* hexagonal GdNi5 in P6/mmm, No. 191: r²SCAN volume of the conventional unit cell 80.10 Å³, number of atoms in the cell 6
* monoclinic Ag3HfF7 in Cm, No. 8: r2SCAN+rVV10 volume of the conventional unit cell (22 atoms) 307.3 Å³
* tetragonal CaZnGa2Al in I-4m2, No. 119: BLYP volume of the conventional unit cell (10 atoms) 208.2 Å³
* tetragonal GdAu4Zn2 in I4/mmm, No. 139: r²SCAN volume of the conventional unit cell (14 atoms) 255.2 Å³, volume per atom 18.23 Å³
* cubic Mg4Se3S in Pm-3m, No. 221: MACE-MPA-0 (machine-learned potential) volume of the conventional unit cell 160.7 Å³, number of formula units Z 1
* cubic Cr in Im-3m, No. 229: PBE volume of the conventional unit cell (2 atoms) 22.99 Å³
* tetragonal Mo2RuRh3Si2 in I4mm, No. 107: PBEsol volume of the conventional unit cell (16 atoms) 213.3 Å³
* PrZn3WN5 in Pna21: r²SCAN volume of the conventional unit cell 567.6 Å³, number of atoms in the cell 40
* InN in F-43m: AM05 volume of the conventional unit cell (8 atoms) 127.2 Å³
* coesite (SiO2): non-SCC DFTB (tight binding) volume of the conventional unit cell 528.7 Å³, number of atoms in the cell 48, volume per atom 11.01 Å³
* Zn4S3Te in R3m: r²SCAN volume of the conventional unit cell (hexagonal axes, 24 atoms) 520.3 Å³
* orthorhombic CuBeF4 in Pnma, No. 62: r2SCAN+U+rVV10 volume of the conventional unit cell (Z = 4) 261.4 Å³
* tetragonal BaAuMg2Si in I4mm, No. 107: r²SCAN volume of the conventional unit cell (Z = 2) 244.8 Å³
* A15 V3Si in Pm-3n, No. 223: HSE06 volume of the conventional unit cell 101.5 Å³, number of atoms in the cell 8
* orthorhombic Fe2CoNiB2 in Pma2, No. 28: PBEsol volume of the conventional unit cell 102.4 Å³, number of formula units Z 2
* ErCuSi in P63/mmc: r²SCAN volume of the conventional unit cell 107.6 Å³, number of formula units Z 2, volume per atom 17.94 Å³
* tetragonal SrLa2Hg3 in P4/mmm, No. 123: vdW-DF2 volume of the conventional unit cell 188.1 Å³, number of atoms in the cell 6
* monoclinic Ge5C7 in Cm, No. 8: PBEsol volume of the conventional unit cell 267.3 Å³, number of formula units Z 2, volume per atom 11.14 Å³
* TaNbN2 in P-6: r2SCAN+SOC volume of the conventional unit cell 136.7 Å³, number of formula units Z 3
* orthorhombic CuF2 in Pbca, No. 61: r²SCAN volume of the conventional unit cell 131.6 Å³, number of atoms in the cell 12
* orthorhombic BiMn2CoO6 in Cmc21, No. 36: PBE+U volume of the conventional unit cell 506.4 Å³, number of atoms in the cell 40
* tetragonal LaPdSi3 in I4mm, No. 107: r²SCAN volume of the conventional unit cell (10 atoms) 183.9 Å³
* cubic Tm4CoGa6Al6 in Im-3m, No. 229: PBE volume of the conventional unit cell (Z = 2) 618.5 Å³
* monoclinic Cr2TiTaN4 in Cm, No. 8: PBEsol volume of the conventional unit cell (32 atoms) 294.8 Å³